First-principles data

## Y3Mg3PdZn2 (P-62m)
r²SCAN results
shear modulus: 26.8 GPa
Young's modulus: 70.3 GPa
Poisson ratio: 0.31
density: 4.74 g/cm³
hydrostatic bulk modulus: 63.1 GPa
universal anisotropy index: 1.7

## YPdGa2 (Cmcm)
r²SCAN results
shear modulus: 56 GPa
Young's modulus: 143 GPa

## Ir5In2Sn5 (I4mm)
r²SCAN results
shear modulus: 64.2 GPa
Young's modulus: 169 GPa
Poisson ratio: 0.32
density: 12.4 g/cm³
hydrostatic bulk modulus: 154 GPa
universal anisotropy index: 0.26

## NaMgRhH6 (F-43m)
r²SCAN results
shear modulus: 35.4 GPa
Young's modulus: 87.2 GPa
Poisson ratio: 0.23
density: 3.31 g/cm³
hydrostatic bulk modulus: 54.2 GPa
universal anisotropy index: 0.01

## Sc2Rh5GeB2 (P4/mbm)
r²SCAN results
shear modulus: 105 GPa
Young's modulus: 271 GPa
Poisson ratio: 0.29
density: 8.83 g/cm³
hydrostatic bulk modulus: 217 GPa
universal anisotropy index: 0.06

## Sr2Hf3S8 (C2/m)
r²SCAN+rVV10 results
shear modulus: 20.9 GPa
Young's modulus: 56.1 GPa
Poisson ratio: 0.34
density: 4.90 g/cm³
hydrostatic bulk modulus: 57.8 GPa
universal anisotropy index: 1.9

## Hf6PtAu (Pm-3)
r²SCAN results
shear modulus: 52.7 GPa
Young's modulus: 141 GPa
Poisson ratio: 0.34
density: 15.3 g/cm³
hydrostatic bulk modulus: 144 GPa
universal anisotropy index: 0.70

## yttrium oxytungstate (Y2WO6) (P2/c)
r²SCAN results
shear modulus: 79.4 GPa
Young's modulus: 205 GPa
Poisson ratio: 0.29
density: 6.79 g/cm³
hydrostatic bulk modulus: 163 GPa
universal anisotropy index: 0.18
observed: Y2WO6 (P21/m): density 6630 kg/m³